HoCoC [No. 131] / r2SCAN / net moment without 4f moments 0.00 μB per formula unit
Ba$_2$TmReO$_6$ [No. 225] / r2SCAN (remark: 4f levels left out) / net moment without 4f moments 2 μB per formula unit / magnetisation without 4f moments 0.16 T / spin polarisation at Fermi level percent without 4f moments 100
Er$_3$Ni$_{13}$B$_2$ [No. 191] / r2SCAN / net moment without 4f moments 0.00 μB per formula unit
Nd$_4$MnOSe$_6$ [No. 186] / r2SCAN / net moment without 4f moments 0.00 μB per formula unit
Rb$_4$Pr$_3$NpS$_8$ [No. 166] / r2SCAN+rVV10 / net moment without 4f moments 4 μB per formula unit / magnetisation without 4f moments 0.099 T
K$_2$Er$_2$NpSe$_6$ [No. 12] / r2SCAN+rVV10 / net moment without 4f moments 0.00 μB per formula unit
PrMnO3 [Pnma] / r2SCAN (remark: 4f levels left out) / net moment without 4f moments 4 μB per formula unit / magnetisation without 4f moments 0.78 T / spin polarisation at Fermi level percent without 4f moments 100